DFT (r2SCAN) run on Zn5Rh5Sr2 (space group Pmmm) finished: unit cell volume = 208.6 Å³, number of atoms in the cell = 12, volume per atom = 17.38 Å³
DFT (r2SCAN) run on Sn3CuBa2 (space group Fmmm) finished: unit cell volume (Z = 8) = 1574 Å³
MACE-MPA-0 (machine-learned potential) run on Hf2Si3C5 (space group R3m) finished: unit cell volume (hexagonal axes) = 394.6 Å³, number of formula units Z = 3, volume per atom = 13.15 Å³
PET-OMat-S (machine-learned potential) run on PtCoFe2B4 (space group Pm) finished: unit cell volume = 69.04 Å³, number of formula units Z = 1
DFT (r2SCAN) run on InPdMg (space group Pnma) finished: unit cell volume = 222.7 Å³, number of formula units Z = 4, volume per atom = 18.56 Å³
r²SCAN+rVV10 run on CuLiKBr3 (space group C2/m) finished: unit cell volume (Z = 4) = 683.3 Å³
SCAN+rVV10 run on ZnLiNaSe2 (space group P3m1) finished: unit cell volume (5 atoms) = 101.8 Å³, volume per atom = 20.36 Å³
DFT (r2SCAN) run on AlV8Ge2 (space group C2/m) finished: unit cell volume = 302.5 Å³, number of atoms in the cell = 22
MS-B86bl run on V2O (space group P-3m1) finished: unit cell volume = 31.56 Å³, number of formula units Z = 1
DFT (r2SCAN) run on Tl2Lu (space group I4/mmm) finished: unit cell volume = 159.2 Å³, number of atoms in the cell = 6
PET-OMat-S (machine-learned potential) run on Sn2ZnMgAs4 (space group Pc) finished: unit cell volume (16 atoms) = 440.2 Å³
MACE-MPA-0 (machine-learned potential) run on CuFeSr2O6 (space group R-3) (remark: doubtful) finished: unit cell volume (hexagonal axes) = 359.6 Å³, number of atoms in the cell = 30
HSEsol+SOC run on Mo3TiB4 (space group Pmm2) finished: unit cell volume (8 atoms) = 79.88 Å³, volume per atom = 9.984 Å³
r²SCAN+U run on MgFeSiO4 (space group Pnma) finished: unit cell volume = 299.9 Å³, number of atoms in the cell = 28
r²SCAN+rVV10 run on Sn2In2Mg7Cs4Sb12 (space group P23) finished: unit cell volume (54 atoms) = 1867 Å³
DFT (r2SCAN) run on Pt3Sc5C (space group P63/mcm) finished: unit cell volume (Z = 2) = 315.7 Å³
SevenNet-l3i5 (machine-learned potential) run on NiY (space group Pm-3m) finished: unit cell volume (Z = 1) = 39.42 Å³
DFT (PBE) run on Sr4PbFe3O12 (space group Im-3) finished: unit cell volume (Z = 2) = 508.0 Å³
DFT (r2SCAN) run on Hf2CN (space group P4/mmm) finished: unit cell volume = 48.14 Å³, number of atoms in the cell = 4
SCAN+rVV10 run on LaBa2SbO6 (space group Fm-3m) finished: unit cell volume = 642.9 Å³, number of formula units Z = 4
DFT (r2SCAN) run on ThEu2O4Se (space group P4/mmm) finished: unit cell volume (8 atoms) = 140.2 Å³, volume per atom = 17.52 Å³
DFT-LDA run on InTe (space group R3m) finished: unit cell volume (hexagonal axes, 12 atoms) = 404.0 Å³
DFT (r2SCAN) run on Nb4O5 (space group Cmmm) finished: unit cell volume = 221.8 Å³, number of atoms in the cell = 18
r²SCAN+U run on BaNpP2O8 (space group C2/c) finished: unit cell volume = 632.2 Å³, number of formula units Z = 4
DFT (PBEsol) run on Pd2Ca2Si (space group Immm) finished: unit cell volume = 202.8 Å³, number of atoms in the cell = 10
SCAN+rVV10 run on orthorhombic YbF3 finished: unit cell volume (16 atoms) = 175.7 Å³
DFT (PBEsol) run on SnSi3 (space group R3m) finished: unit cell volume (hexagonal axes) = 279.9 Å³, number of formula units Z = 3
hybrid DFT (HSE06) run on WO3 (space group Pbcm) finished: unit cell volume (Z = 4) = 222.1 Å³
DFT (PBEsol) run on Al4In2CdLa (space group P4/mmm) finished: unit cell volume (8 atoms) = 181.9 Å³
DFT (r2SCAN) run on Mn4NbTi3 (space group Fmmm) finished: unit cell volume = 850.7 Å³, number of formula units Z = 8
r²SCAN-L run on GaIn3P2Sb2 (space group C2/m) finished: unit cell volume = 377.8 Å³, number of formula units Z = 2
DFT (r2SCAN) run on Ir2Hg2O7 (space group Fd-3m) finished: unit cell volume = 1064 Å³, number of formula units Z = 8, volume per atom = 12.09 Å³